First-principles data

Formula	Space group	Functional	Remark	Result
monoclinic TeOF$_2$	P2$_1$, no. 4	r2SCAN+rVV10 and r2SCAN	signs depend on the cell's orientation	piezoelectric polarisation per unit strain, e$_{14}$ -0.20 C/m²; piezoelectric polarisation per unit strain, e$_{16}$ 0.20 C/m²; piezoelectric polarisation per unit strain, e$_{21}$ 0.15 C/m²; piezoelectric polarisation per unit strain, e$_{22}$ -0.58 C/m²; piezoelectric polarisation per unit strain, e$_{23}$ 0.00 C/m²; piezoelectric polarisation per unit strain, e$_{25}$ -0.47 C/m²
rhombohedral MoO$_3$	R3c, no. 161	r2SCAN meta-GGA	signs depend on the cell's orientation	piezoelectric polarisation per unit strain, e$_{15}$ -3.02 C/m²; piezoelectric polarisation per unit strain, e$_{22}$ -2.59 C/m²; piezoelectric polarisation per unit strain, e$_{31}$ -0.27 C/m²; piezoelectric polarisation per unit strain, e$_{33}$ -1.23 C/m²